monoclinic AgAlLa3 (No. 12); r²SCAN; elastic constant (C11) 74.5 GPa; elastic constant (C12) 26.5 GPa; elastic constant (C13) 19.6 GPa; elastic constant (C22) 53.8 GPa; elastic constant (C23) 31.7 GPa; elastic constant (C33) 64.6 GPa
Zr5Sb4 (P63/mcm); r²SCAN; volume 22 Å³ per atom
Sc2Y2GaN5 (R-3m), on the lattice of Sc2In2GaN5; evGW0@r2SCAN; calculated band gap 0.8 eV
monoclinic Ga2O7Si2 (No. 12), -1.2% uniaxial strain along [001]; GLLB-SC (remark: doubtful: the differences between the cells may be largely numerical noise or rounding); hole mass (harmonic mean over directions) 1.708 m_e
monoclinic Co2Te3V (No. 11); r2SCAN+rVV10; volume 22 Å³ per atom
monoclinic CHfZr (No. 12); r²SCAN; shear modulus 47.4 GPa; Young's modulus 127 GPa; Poisson ratio 0.34; density 9.19 g/cm³; hydrostatic bulk modulus 133 GPa; universal anisotropy index 24
C22H26Cl2N6Pd (P-1); r2SCAN+rVV10; field gradient Vzz (Cl) 18.3 ×10²¹ V/m²; field gradient's asymmetry (Cl) 0.21; quadrupole coupling size (Cl) 36.1 MHz; highest NQR line (Cl) 18.2 MHz
monoclinic O5PaPbRb (No. 15); r²SCAN; formation energy -2.4 eV per atom
monoclinic Bi2O5Rb4 (No. 8); r²SCAN; electrons per atom (filled shells, O 2p) 5.1; band centre from the valence band top (filled shells, O 2p) -1.22 eV
CdP2Sn chalcopyrite; Boltzmann equation in r2SCAN; share of the lattice thermal conductivity that is tunnelling between modes at 300 K by the Boltzmann equation in r2SCAN 0.60 %; ratio of the lattice thermal conductivity in r2SCAN at 300 K in the best direction to that in the worst 1.04; lattice thermal conductivity in r2SCAN at 300 K in the worst direction 16.97 W/(m K); mean width of the phonons, as a share of their frequency, in r2SCAN at 300 K 0.5 %; mean lattice thermal conductivity at 300 K by the Boltzmann equation in r2SCAN 17.18 W/(m K); vs measured: thermal conductivity 14 W/(m K) (chalcopyrite, 300 K)
BaSbO2I (Cmcm); r2SCAN+rVV10; field gradient Vzz (Ba) -3.56 ×10²¹ V/m²; field gradient's asymmetry (Ba) 0.33; quadrupole coupling size (Ba) 20.3 MHz; highest NQR line (Ba) 10.3 MHz; field gradient Vzz (Sb) -26.1 ×10²¹ V/m²; field gradient's asymmetry (Sb) 0.31
tetragonal Pt12ScY3 (No. 123); r²SCAN; mean Bader basin volume (Y) 12.1 Å³; mean Bader basin volume (Sc) 9.2 Å³; mean Bader basin volume (Pt) 18.6 Å³
bismite-structured Bi2O3 (−101) covered by Fe (110); r2SCAN+rVV10 (remark: this method failed a lab check: a work of adhesion's change between two substrates); work of separation 1.63 J/m²; work of adhesion (at most twice the metal's surface energy) 1.63 J/m²; contact angle 115 degrees
rhombohedral NaS2Tb (No. 166), at 600 K; r²SCAN; frequency below which heat is carried (50%) 67 cm-1; frequency below which heat is carried (90%) 121 cm-1
AgAlSbS4 (Imma); r²SCAN; absorption of a small sphere in water (400 to 700 nm) 4.4 μm²/μm³; absorption of a small sphere in water (700 to 1350 nm) 3.3 μm²/μm³
triclinic Mn2Ni3O24P6Sb (No. 1); r2SCAN+U; magnetisation 0.35 T; spin polarisation at Fermi level 99 %
tetragonal As3In4P (No. 121); r2SCAN+rVV10; density 5.41 g/cm³; energy above competing phases 2 meV/atom; cohesive energy 3.27 eV/atom
tetragonal AlMnPd6 (No. 123); r²SCAN; magnetisation 0.45 T; spin polarisation at Fermi level -14 %
CuAlTeSe (Cc); r2SCAN+rVV10; mean linear thermal expansion at 300 K in the full quasi-harmonic approximation by r2SCAN 8.7 10⁻⁶/K; share of the positive part of the expansion at 300 K that modes with a negative Grüneisen parameter cancel, by r2SCAN 10 %
tetragonal CeP2Ru2 (No. 139); r2SCAN+D3(BJ)-ATM; density of states within about 0.4 eV of the Fermi level 1.010 states/eV per atom
strontianite (SrCO3) (Pnma); r²SCAN; highest polar longitudinal frequency 1568 cm-1
Ba2SbZnN (P4/mmm); PBEsol+SOC; density of states within about 0.2 eV of the Fermi level 0.547 states/eV per atom
cubic GeMg6O8 (No. 225), H_{i} center; HSE; transition level above valence band (+1/-1) 5.19 eV; transition level below conduction band (+1/-1) 0.99 eV
monoclinic Na3O6Rb2Re (No. 12), Co_{Re} center; r2SCAN with HSE06 band edges (remark: further charges may be stable); transition level above valence band (+1/0) 1.57 eV; transition level below conduction band (+1/0) 1.97 eV; transition level above valence band (0/-2) 2.64 eV; transition level below conduction band (0/-2) 0.90 eV
tetragonal FeSi2 (No. 123), dilute B_{Si} center; r²SCAN (remark: with a chemical potential of -0.09 eV for the replaced atom); heat of solution from its element 1.01 eV
ZrTaNb14 (Cmmm); r²SCAN; field gradient Vzz (Ta) 3.02 ×10²¹ V/m²; field gradient's asymmetry (Ta) 0.46; quadrupole coupling size (Ta) 231 MHz; highest NQR line (Ta) 48.5 MHz
tetragonal In2N4ScY (No. 119), +4.5% biaxial strain in the (001) plane, other dimensions held; MS0; energy relative to the unstrained cell 49.77 meV/atom; mean in-plane stress, positive in tension 13.06 GPa
tetragonal MgSn4 (No. 139); r²SCAN; interband ε2 (0.5 eV) 22; interband ε2 (0.75 eV) 21; interband ε2 (1 eV) 20; interband ε2 (1.25 eV) 26; interband ε2 (1.5 eV) 24; interband ε2 (2 eV) 19
tetragonal LuMgSn2 (No. 129); WC; formation energy -0.5 eV per atom
Rb3GdV2O8 (P-3m1); r²SCAN; energy above hull 0.0 meV/atom; cohesive energy 5.51 eV/atom; density 4.30 g/cm³
tetragonal Sb4Sc2Zn (No. 115), -0.8% biaxial strain in the (001) plane; r²SCAN (remark: doubtful: the k-mesh, or the interpolation on it, may be too coarse); density of states within about 0.2 eV of the Fermi level 0.289 states/eV per atom
C10H12S4 (P-1); r2SCAN+rVV10; elastic constant (C45) -1.2 GPa; elastic constant (C46) 1.7 GPa; elastic constant (C56) -5.5 GPa